With DFT (r2SCAN), we obtain for rhombohedral KAc(SeO$_3$)$_2$ (R$\bar{3}$) an energy above the ground-state hull of 61 meV per atom, an E$_{coh}$ of 4.53 eV atom⁻¹, a density ρ of 4.69 g/cc and a spin-orbit-corrected formation energy per atom of -1.874 eV atom⁻¹.

With r2SCAN+rVV10 with HSE06 band edges, we obtain for cadmium-site lithium in stannite Cu$_2$CdSiTe$_4$ (I$\bar{4}$2m) a transition level ε(−1/0) measured from the VBM of 0.04 eV and a transition level ε(−1/0) measured down from the CBM of 1.25 eV.